First-principles data

Bi$_2$Mg$_2$Ca (space group P-3m1, #164), Ca$_{i}$, growth conditions giving the lowest defect formation energy / r2SCAN+rVV10 with HSE06 band edges (remark: further charges may be stable) / formation energy with Fermi level at valence band top (charge +2): 0.14 eV / formation energy with Fermi level at valence band top (charge +1): 1.24 eV / formation energy with Fermi level at valence band top (charge 0): 2.35 eV
Ru4CuGa5 (space group P4/mmm) / r²SCAN / mean interband ε2 from 800 to 2500 nm: 23
MgBe2P2 (space group P-3m1), at 600 K / r²SCAN / median free path (heat carriers): 7.2 nm / median speed (heat carriers): 4.1 km/s / median lifetime (heat carriers): 1.9 ps
ThIBr$_3$ (space group C2/m, #12) / r2SCAN+SOC / r2SCAN gap with the coupling: 3.05 eV
Sn$_2$Zr$_2$SSe$_7$ (space group P3m1, #156) / rev-vdW-DF2 / shear modulus (Hill average): 21.11 GPa / Young's modulus (Hill average): 52.24 GPa / elastic constant C11: 107.0 GPa / elastic constant C12: 25.80 GPa
PbWO4 (space group Cmcm) / r²SCAN / lowest optical phonon at the zone centre (negative if imaginary): -265.2 cm⁻¹ / mean electronic relative permittivity: 6.897 / long-wavelength refractive index (mean over directions): 2.626; vs observed: PbWO4 (I41/a): electronic permittivity = 4.3 (single crystal, in the basal plane, 293 K, infrared reflectivity oscillator fit), refractive index = 2.2 (single crystal, at 510 nm)
BaTe$_3$ (space group Pmm2, #25) / r2SCAN+rVV10 / states at the Fermi level: 0.18 per eV per atom
LaCuO$_3$(10-14) contact to Cs$_2$Se$_3$(010) / r2SCAN+rVV10 with HSE06 band edges (remark: this method failed a lab check: a barrier's change between two metals on one substrate) / electron barrier: 1.16 eV / hole barrier: 0.48 eV